DFT results

Compound & Space group & Functional & Distance to the next conduction band [eV] & Hole mass [m_e] & Hole density of states mass [m_e] & Effective density of valence states at 300 K [per cm³] & Distance to the next valence band [eV] \\
\hline
Li$_2$SrThF$_8$ & I-4 & DFT-r2SCAN & 0.05 & 15 & 28 & 3.7e+21 & 0.00 \\